| formula | space group | case | theory | remark | result |
|---|---|---|---|---|---|
| SnZrSi$_2$O$_8$ | I$\bar{4}$ | +3% equibiaxial strain in (001) | DFT-HSE06 | - | calculated band-gap energy 4.4 eV |
| C$_{18}$H$_{28}$N$_2$O$_2$ | P$\bar{1}$ | - | r²SCAN+rVV10 | - | stiffness coefficient c$_{24}$ 2.6 GPa; stiffness coefficient c$_{25}$ 3.7 GPa; stiffness coefficient c$_{26}$ 4.3 GPa; stiffness coefficient c$_{34}$ 2.8 GPa; stiffness coefficient c$_{35}$ 1.9 GPa; stiffness coefficient c$_{36}$ 1.5 GPa |
| BaBi3Fe3TiO12 | R3 | - | DFT-HSE06 | - | calculated electronic band gap E$_g$ with SOC included 3.49 eV |
| CuAgPO$_4$ | I$\bar{4}$ | - | r²SCAN shifted to the HSE06 gap | - | calculated optical absorption onset relative to E$_g$ 0.03 eV; direct absorption edge (α = 10 μm⁻¹) 2.79 eV; direct-transition absorption coefficient α(589 nm) 0.00 per μm; ideal solar cell efficiency for a 0.5 μm thick absorber with direct absorption only 8.2 % |
| GaAgSeS | Cc | hole-type charge carriers | r²SCAN+SOC | - | maximum power factor divided by relaxation time at room temperature 13 ×10¹⁰ W/(m K² s); maximum power factor divided by relaxation time at 600 K 31 ×10¹⁰ W/(m K² s); maximum power factor divided by relaxation time at 900 K 44 ×10¹⁰ W/(m K² s) |
| Al$_2$Cu$_2$PdNiTi$_2$ | P$\bar{4}$m2 | - | DFT-r2SCAN | - | interband imaginary permittivity ε″ at 0.5 eV 20; interband imaginary permittivity ε″ at 0.75 eV 39; interband imaginary permittivity ε″ at 1 eV 46; interband imaginary permittivity ε″ at 1.25 eV 31; interband imaginary permittivity ε″ at 1.5 eV 21; interband imaginary permittivity ε″ at 2 eV 15 |
| Rh$_3$Mg$_2$Te | P$\bar{3}$m1 | (10$\bar{1}$0) face, terminated by MgRh over RhTe | DFT-r2SCAN | - | displacement of surface magnesium atoms away from the middle of the slab -0.01 Å; displacement of surface rhodium atoms away from the middle of the slab -0.36 Å |
| CuAsO$_4$ | C2/m | - | r²SCAN and r²SCAN+rVV10 | - | optical permittivity ε$_{opt}$ 7.24; vibrational part of the static dielectric constant 5.48; refr. index 2.69; Δn 1.429; R (below E$_g$) 0.210; electronic polarizability 10.1 Å³ per formula unit |
| β-BeO$_2$H$_2$ | - | - | r²SCAN shifted to the HSE06 gap | - | direct absorption edge (α = 1 μm⁻¹) 7.51 eV; calculated optical absorption onset relative to E$_g$ 0.04 eV; direct absorption edge (α = 10 μm⁻¹) 8.16 eV; direct-transition absorption coefficient α(589 nm) 0.00 per μm; ideal solar cell efficiency for a 0.5 μm thick absorber with direct absorption only 0.0 % |
| ZnMgCaF$_6$ | P$\bar{3}$1c | hole-type charge carriers | HSE06+SOC | The holes are so heavy that they may hop rather than move in bands, which the calculation assumes | maximum power factor divided by relaxation time at room temperature 7.9 ×10¹⁰ W/(m K² s); maximum power factor divided by relaxation time at 600 K 6.8 ×10¹⁰ W/(m K² s); maximum power factor divided by relaxation time at 900 K 5.5 ×10¹⁰ W/(m K² s) |
| Zr$_{36}$C | P$\bar{3}$m1 | non-spin-polarized | DFT-r2SCAN | - | density 6.41 g/cm3; E$_{coh}$ 5.78 eV atom⁻¹; Fermi-level density of states 0.673 per eV per atom |
| GaCuZrGe | P4/nmm | - | DFT-r2SCAN | - | shear modulus μ 70.0 GPa; Young's modulus E 175 GPa; ν 0.25; density 7.46 g/cm3; incompressibility K 116 GPa; universal anisotropy 0.35 |
| Zn$_2$MoO$_7$Se | P2$_1$ | - | DFT-r2SCAN | signs depend on the cell's orientation | lattice-mediated part of the Pockels coefficient r$_{32}$ 1.87 pm/V; lattice-mediated part of the Pockels coefficient r$_{43}$ 0.80 pm/V; lattice-mediated part of the Pockels coefficient r$_{52}$ 1.03 pm/V; lattice-mediated part of the Pockels coefficient r$_{41}$ 0.85 pm/V; lattice-mediated part of the Pockels coefficient r$_{12}$ 0.30 pm/V; lattice-mediated part of the Pockels coefficient r$_{63}$ 0.67 pm/V |
| CoLaN$_3$ | Cmmm | - | DFT-r2SCAN | - | EFG tensor eigenvalue V$_{zz}$ for La 11.0 ×10²¹ V/m²; La quadrupolar asymmetry parameter η$_Q$ 0.59; magnitude of e²qQ/h at the La site 54.6 MHz; highest La NQR frequency 11.3 MHz; EFG tensor eigenvalue V$_{zz}$ for Co -3.57 ×10²¹ V/m²; Co quadrupolar asymmetry parameter η$_Q$ 0.44 |
| Ca$_2$AsPO$_7$ | Cm | mobile electrons | r²SCAN+SOC | - | Seebeck coefficient α for a doping density of 1e+18/cm³ at 900 K -568 μV/K; Seebeck coefficient α for a doping density of 1e+19/cm³ at 900 K -371 μV/K; Seebeck coefficient α for a doping density of 1e+20/cm³ at 900 K -184 μV/K; Seebeck coefficient α for a doping density of 1e+21/cm³ at 900 K -52 μV/K |
| GdCr3(BO3)4 | R32 | - | r²SCAN+U and HSE06 | - | band center of the strongest IR absorption 1214 cm-1; IR intensity of the most intense mode 8740 km/mol; ΣI_IR 20500 km/mol; wavenumber of the highest-lying longitudinal polar phonon 1449 cm-1 |